Simulation summary

Q: What does SevenNet-0 (machine-learned potential) give for orthorhombic K1 La1 O6 Ti2 (space group Amm2, #38)?
A: The cell volume V (Z = 2) is 246.7 Å³.

Q: What does GFN1-xTB (tight binding) give for orthorhombic Al1 In4 N5 (space group Imm2, #44)?
A: The unit cell volume is 324.8 Å³, the number of formula units Z is 2 and the volume per atom is 16.24 Å³.

Q: What does r²SCAN give for tetragonal Ge1 O1 Th1 (space group I4_1/amd, #141)?
A: The unit cell volume is 443.3 Å³, the number of formula units Z is 8 and the volume per atom is 18.47 Å³.

Task: estimate the GGA-PBE result for orthorhombic Al1 Br1 O1 (space group Pca2_1, #29).
Answer: unit-cell volume (Z = 4) 273.5 Å³

Q: What does MACE-MPA-0 (machine-learned potential) give for orthorhombic C2 Ge1 Si5 (space group Amm2, #38) (remark: doubtful: it relaxed to a cell whose proportions differ from the given one's by over 8%)?
A: The unit cell volume is 237.2 Å³ and the number of formula units Z is 2.

Task: estimate the LAK result for tetragonal Au1 Cs5 O2 Se1 (space group P4/mmm, #123).
Answer: conventional cell volume (9 atoms) 348.0 Å³ and volume per atom 38.66 Å³

Task: estimate the SevenNet-0 (machine-learned potential) result for orthorhombic Ba1 Br1 Sb1 (space group Fmmm, #69).
Answer: unit cell volume 933.2 Å³ and number of formula units Z 8

Task: estimate the GGA-PBEsol result for trigonal Al2 Ga1 In3 P6 (space group P3m1, #156).
Answer: unit-cell volume (12 atoms) 273.7 Å³ and volume per atom 22.81 Å³

Task: estimate the MS1 result for Rb3TaTe4 (space group I-43m).
Answer: cell volume (Z = 2) 725.0 Å³

Task: estimate the GGA-PBEsol result for pyrite-type MgTe2.
Answer: cell volume V 343.0 Å³ and number of atoms in the cell 12

Q: What does PET-MAD-S 1.6 (machine-learned potential) give for trigonal Mo6 N1 (space group P-31m, #162)?
A: The unit cell volume (Z = 1) is 101.2 Å³.

Q: What does r²SCAN give for tetragonal Nb5 Zr1 (space group P4/mmm, #123)?
A: The unit cell volume (6 atoms) is 113.2 Å³ and the volume per atom is 18.86 Å³.